Calculated properties

Compound & Symmetry & Case & observed & Functional & Remark & Heat of formation [eV/atom] \\
\hline
Eu$_{2}$GdSbO$_{6}$ & #87 & - & - & r²SCAN & - & -2.83 \\
BaCaSi$_{2}$N$_{4}$ & #14 & - & - & r²SCAN+rVV10 & - & -1.44 \\
LiZn$_{8}$GaSe$_{2}$S$_{8}$ & #6 & no spin & - & r²SCAN+rVV10 & - & -0.95 \\
NaRa2O6Cl & Fm-3m & - & - & PBEsol & - & -1.28 \\
Ta$_{3}$C$_{2}$S & #194 & - & - & LDA & - & -0.82 \\
vysotskite (palladium sulfide) & - & - & formation enthalpy -75 kJ/mol & r²SCAN+D4 & - & -0.50 \\
rucklidgeite (PbBi$_{2}$Te$_{4}$) & - & - & formation enthalpy -150 kJ/mol & optB88-vdW & doubtful: it includes the strain energy of another functional's geometry & -0.28 \\
Nd$_{2}$(CN$_{2}$)$_{3}$ (neodymium carbodiimide) & #167 & - & - & r²SCAN & - & -0.84 \\